- TaNb₆ [I4/mmm]: MACE-MPA-0 (machine-learned potential) unit cell volume 255.9 Å³, number of atoms in the cell 14
- InBi2 [P6/mmm]: PET-OMat-S (machine-learned potential) unit-cell volume 96.71 Å³, number of formula units Z 1
- Sn₂OS₃ [P2/m]: r2SCAN+rVV10 cell volume 1457 Å³, number of formula units Z 12
- MgGeN₂ [P6₃/mmc]: DFT (LDA) cell volume V (8 atoms) 107.7 Å³
- Pd2Te3 [P-3m1]: MACE-MPA-0 (machine-learned potential) unit cell volume 241.7 Å³, number of atoms in the cell 10, volume per atom 24.17 Å³
- RbTl₂PaCl₈ [P2/m]: r2SCAN+rVV10 volume of the unit cell (Z = 1) 396.7 Å³
- CdZn₃S₄ [Amm2]: SevenNet-0 (machine-learned potential) cell volume 346.2 Å³, number of formula units Z 2
- ZrTa₂Al₄ [I4/mmm]: DFT-PBEsol unit-cell volume (Z = 2) 241.0 Å³
- FeAl [Cmcm]: PET-OMat-S (machine-learned potential) cell volume V (8 atoms) 102.4 Å³
- cubic BaTiO3 [Pm-3m]: SevenNet-l3i5+D3(BJ) (machine-learned potential) unit-cell volume (Z = 1) 64.39 Å³
- Cs₃As [P6₃cm]: DFT-PBEsol unit-cell volume (24 atoms) 1086 Å³
- KAg₂PO₃S [Cm]: DFT-PBEsol unit cell volume (Z = 2) 255.1 Å³, volume per atom 15.94 Å³
- BaCaAg2As2 [P-3m1]: DFT-PBEsol unit cell volume 144.5 Å³, number of formula units Z 1, volume per atom 24.08 Å³
- CdZn₉ [Amm2]: DFT-r2SCAN unit cell volume 299.2 Å³, number of formula units Z 2, volume per atom 14.96 Å³
- Ag₂LiSbS₄ [I-42m]: DFT-HSE06 unit-cell volume 381.6 Å³, number of formula units Z 2
- KSmS₂ [R-3m]: r2SCAN+rVV10 unit cell volume (hexagonal axes, 12 atoms) 319.9 Å³